Task: estimate the PET-OMAD-S (machine-learned potential) result for ordered CdS0.5Se0.5 (space group No. 8).
Answer: unit cell volume (8 atoms) 211.2 Å³ and volume per atom 26.40 Å³

Q: What does DFT (r2SCAN) give for Al2Co3Mn (space group No. 123)?
A: The unit cell volume is 69.00 Å³ and the number of formula units Z is 1.